La6AlGe2 (Immm) by r²SCAN -> electrons per atom (filled shells, Ge 4s) 1.3, band centre from the Fermi level (filled shells, Ge 4s) -8.06 eV, electrons per atom (filled shells, Ge 4p) 2.8, band centre from the Fermi level (filled shells, Ge 4p) -2.03 eV
MgFeAlO4 (Imma) by r2SCAN+U -> electrons per atom (filled shells, Fe 3d) 5.7, band centre from the valence band top (filled shells, Fe 3d) -5.25 eV, electrons per atom (filled shells, Al 3p) 0.7, band centre from the valence band top (filled shells, Al 3p) -3.77 eV, electrons per atom (filled shells, O 2p) 5.3, band centre from the valence band top (filled shells, O 2p) -2.42 eV